Hf2ZrNbO8 (space group C222)
functional: LDA
conventional cell volume (Z = 2): 322.0 Å³
volume per atom: 13.42 Å³

tetragonal Au1 Cu1 Mg2 (space group P4/mmm)
functional: mBEEF
unit cell volume (Z = 1): 64.58 Å³

trigonal Cd2 F6 Mg1 (space group P3̄m1)
functional: LDA
conventional cell volume (Z = 1): 104.5 Å³

tetragonal Ca1 Cl3 Rb1 (space group I4/mcm)
functional: PBEsol
cell volume V: 585.2 Å³
number of atoms in the cell: 20
volume per atom: 29.26 Å³

orthorhombic Ge1 Te2 (space group Fdd2)
functional: PET-OMat-S (machine-learned potential)
cell volume (72 atoms): 2851 Å³

monoclinic Sc2 Se3 (space group P2₁/m)
functional: PBEsol
cell volume V: 236.8 Å³
number of atoms in the cell: 10

rhombohedral As1 Na3 O1 S3 (space group R3m)
functional: r²SCAN
unit-cell volume (hexagonal axes): 481.2 Å³
number of atoms in the cell: 24
volume per atom: 20.05 Å³

tetragonal Ba2 Cs1 F1 Ge1 O4 (space group I4/mcm)
functional: r²SCAN
cell volume V: 655.6 Å³
number of formula units Z: 4
volume per atom: 18.21 Å³

hexagonal Ga2 La1 (space group P6/mmm)
functional: PBE
cell volume V: 72.97 Å³
number of formula units Z: 1

orthorhombic Al1 C3 La3 (space group Pmma)
functional: r²SCAN
cell volume V: 307.9 Å³
number of atoms in the cell: 14

TbSm2Ni12Zn3 (space group P6/mmm)
functional: PBE
unit-cell volume (Z = 1): 256.7 Å³
volume per atom: 14.26 Å³

MgPtSc8Te8 (space group R-3)
functional: r²SCAN
unit cell volume (hexagonal axes, 54 atoms): 1385 Å³

orthorhombic C1 Ge1 Si1 (space group Imm2)
functional: PBEsol
cell volume (12 atoms): 169.6 Å³
volume per atom: 14.14 Å³

hexagonal Si1 Sn3 Zr5 (space group P6₃/mcm)
functional: r²SCAN
unit cell volume: 383.4 Å³
number of formula units Z: 2

monoclinic Cd1 F2 H2 Mg1 O2 (space group Pm)
functional: PBEsol
cell volume: 80.33 Å³
number of formula units Z: 1
volume per atom: 10.04 Å³

MnCo (space group Pm-3m)
functional: PBE
conventional cell volume: 23.22 Å³
number of atoms in the cell: 2

Ag9Li (space group P4/m)
functional: PBEsol
cell volume (10 atoms): 163.8 Å³
volume per atom: 16.38 Å³

TiO₂(H)
functional: PBE
unit cell volume (Z = 8): 315.6 Å³
volume per atom: 13.15 Å³

P (space group I4/mcm)
functional: r2SCAN+rVV10
cell volume V (32 atoms): 530.6 Å³
volume per atom: 16.58 Å³

cubic FeS₂
functional: PBEsol, at 300 K with vibrations, on the crystal relaxed again in that
unit cell volume (Z = 4): 152.4 Å³

orthorhombic Ba2 In1 Pt1 (space group Amm2)
functional: r²SCAN
unit cell volume (Z = 2): 282.2 Å³

trigonal Cs1 H1 K1 Sb1 (space group P3m1)
functional: MACE-MPA-0 (machine-learned potential)
cell volume V (4 atoms): 151.3 Å³

orthorhombic Nb1 Ni2 Pd3 (space group Cmmm)
functional: r²SCAN
cell volume (12 atoms): 166.1 Å³

rhombohedral Ag7 Ba3 Mg2 (space group R3̄m)
functional: r²SCAN
unit cell volume (hexagonal axes, 36 atoms): 901.1 Å³

CrAgAl2 (space group P4/nmm)
functional: r²SCAN
unit cell volume: 714.2 Å³
number of formula units Z: 12
volume per atom: 14.88 Å³

rutile VO₂
functional: PBEsol
cell volume (Z = 2): 57.84 Å³

monoclinic Ge1 Nb1 Si3 Ti1 (space group C2)
functional: HSE06
conventional cell volume: 174.8 Å³
number of atoms in the cell: 12
volume per atom: 14.57 Å³

cubic Ag1 Cd2 Zn1 (space group Fm3̄m)
functional: PBE
volume of the conventional unit cell: 305.2 Å³
number of formula units Z: 4
volume per atom: 19.08 Å³

ZnSi3P2 (space group C2)
functional: LAK
unit cell volume (48 atoms): 952.3 Å³

tetragonal Al3 Au1 Ni4 (space group P4/mmm)
functional: PET-OMat-S (machine-learned potential)
volume of the unit cell: 100.5 Å³
number of formula units Z: 1

rhombohedral Be1 S1 Te3 Zn3 (space group R3m)
functional: r²SCAN
volume of the conventional unit cell (hexagonal axes): 591.2 Å³
number of atoms in the cell: 24

CaBi2O4 (space group R3m)
functional: r²SCAN
unit cell volume (hexagonal axes): 724.9 Å³
number of atoms in the cell: 42